Compound, Symmetry, Theory, Result
BaAu2SiSe3S, P1, r2SCAN+rVV10 and r2SCAN, "highest longitudinal piezoelectric constant e 0.29 C/m²; absolute hydrostatic piezoelectric constant d_h 4.8 pC/N; longitudinal g_max 112 mV m/N; largest electromechanical coupling k_t² 1.2 %; highest transverse thin-film piezoelectric coefficient e_31,f 0.40 C/m²; energy-harvesting figure of merit FOM_max 1.2 GPa"
tetragonal FeNb2PtSn2, No. 122, r2SCAN, highest longitudinal piezoelectric constant e 2.00 C/m²; maximum longitudinal piezoelectric strain coefficient 15.0 pC/N; largest piezoelectric shear constant d 34.6 pC/N; absolute hydrostatic piezoelectric constant d_h 0.0 pC/N; longitudinal g_max 39.4 mV m/N; largest electromechanical coupling k_t² 4.4 %
hexagonal AuCuGa2O4, No. 187, r2SCAN, highest longitudinal piezoelectric constant e 0.05 C/m²; maximum longitudinal piezoelectric strain coefficient 0.3 pC/N; largest piezoelectric shear constant d 0.6 pC/N; absolute hydrostatic piezoelectric constant d_h 0.0 pC/N; longitudinal g_max 2.8 mV m/N; largest electromechanical coupling k_t² 0.0 %
monoclinic AlCuSTe, No. 9, r2SCAN, highest longitudinal piezoelectric constant e 0.16 C/m²; maximum longitudinal piezoelectric strain coefficient 2.1 pC/N; largest piezoelectric shear constant d 2.9 pC/N; absolute hydrostatic piezoelectric constant d_h 0.7 pC/N; longitudinal g_max 24.8 mV m/N; largest electromechanical coupling k_t² 0.3 %